Crystal & Space group & Functional & Remark & Result \\
\hline
Y$_3$Ir$_2$Ge$_3$ & Cmcm & DFT-r2SCAN & - & incompressibility 115 GPa \\
InAs (110) [F$\bar{4}$3m]/CuAlTe$_2$ (110) [I$\bar{4}$2d] & - & r2SCAN+rVV10 with HSE06 band edges & this method missed its lab check & conduction-band edge of the film above that of the substrate -1.73 eV \\
BABF (BaAl(BO$_3$)F$_2$) & P6$_3$/m & DFT-r2SCAN & - & mean Ba Bader volume 22.7 Å^3; mean Al Bader volume 3.3 Å^3; mean B Bader volume 1.4 Å^3; mean O Bader volume 14.2 Å^3; mean F Bader volume 13.4 Å^3 \\
TiB/Ga$_2$AsSb (110) contact & - & r2SCAN with HSE06 band edges & this method failed its lab check & φ$_{Bn}$ 0.20 eV; φ$_{Bp}$ 0.21 eV \\